HSE06 run on Ir2Ni (space group P-3m1) (remark: other calculations of this phase find no net moment) finished: net magnetic moment = 1.04 μB/formula unit
PBEsol run on VSiO4 (space group I4_1md) finished: net magnetic moment = 1.00 μB/formula unit
HSE06 run on Rb2TeO3 (space group P-3) finished: net magnetic moment = 0.00 μB/formula unit
LDA run on FeIr3Ga2 (space group P4/mmm) finished: net magnetic moment = 3.93 μB/formula unit
HSE06 run on LaLuN2 (space group R-3m) finished: net magnetic moment = 0.00 μB/formula unit
PBEsol run on CoNiSn2 (space group Pmm2) finished: net magnetic moment = 0.40 μB/formula unit
r²SCAN run on YCo3Si (space group I-4m2) finished: net magnetic moment = 4.02 μB/formula unit
r²SCAN run on Fe5Ir (space group Cmmm) finished: net magnetic moment = 14.63 μB/formula unit
r²SCAN+rVV10 run on Au3CdNiSe4 (space group P-43m) (remark: another spin order may be lower) finished: net magnetic moment = 1.19 μB/formula unit
r²SCAN+rVV10 run on AgMgAlTe3 (space group C2221) finished: net magnetic moment = 0.00 μB/formula unit
optB86b-vdW run on PbZrCl2 (space group P-6m2) finished: net magnetic moment = 0.00 μB/formula unit
r²SCAN run on BiMnVO5 (space group P-1) finished: net magnetic moment = 0.00 μB/formula unit
OFR2 run on Zr2FeZn3 (space group R-3m) finished: net magnetic moment = 0.00 μB/formula unit
r²SCAN run on Hf2Zr3Sb4 (space group P6_3/mcm) finished: net magnetic moment = 0.00 μB/formula unit
r²SCAN run on chalcopyrite ZnSnP2 (space group I-42d) finished: net magnetic moment = 0.00 μB/formula unit
r²SCAN+rVV10 run on CuMg3SbF5 (space group P4/nbm) finished: net magnetic moment = 0.00 μB/formula unit
LDA run on RuTaO4 (space group Cmmm) finished: net magnetic moment = 0.73 μB/formula unit
PBE run on Co3NiIn2 (space group Amm2) (remark: another spin order may be lower) finished: net magnetic moment = 4.04 μB/formula unit
r²SCAN+U run on Ag3CoF6 (space group Immm) finished: net magnetic moment = 0.00 μB/formula unit
r²SCAN+rVV10 run on CsAg (space group Pm-3m) finished: net magnetic moment = 0.00 μB/formula unit
r²SCAN run on cubic CsNO3 finished: net magnetic moment = 0.00 μB/formula unit
PBEsol run on Ca4Co3Ir3Pb2 (space group R-3m) (remark: another spin order may be lower) finished: net magnetic moment = 3.22 μB/formula unit
r²SCAN run on Sc3HfHgB7 (space group P-3) finished: net magnetic moment = 0.00 μB/formula unit
r²SCAN run on Ca2Ru3O8 (space group C2/m) finished: net magnetic moment = 0.00 μB/formula unit
r²SCAN run on Ti3NbS6 (space group R-3) finished: net magnetic moment = 0.00 μB/formula unit
r²SCAN run on K2As3 (space group Fmmm) finished: net magnetic moment = 0.00 μB/formula unit
PBEsol+SOC run on CePd2Zn3 (space group P6/mmm) finished: net magnetic moment = 0.82 μB/formula unit
r²SCAN+U run on ZrTi2O6 (space group P1) finished: net magnetic moment = 0.00 μB/formula unit
r²SCAN+rVV10 run on Ca3Ga2P4 (space group C2/c) finished: net magnetic moment = 0.00 μB/formula unit
r²SCAN+rVV10 run on Sm2MgN4S (space group P4/nmm) (remark: 4f moments left out) finished: net magnetic moment = 0.00 μB/formula unit
LDA run on Rh4Co (space group C2/m) (remark: another spin order may be lower) finished: net magnetic moment = 1.92 μB/formula unit
r²SCAN run on ThSnN3 (space group Pbam) finished: net magnetic moment = 0.00 μB/formula unit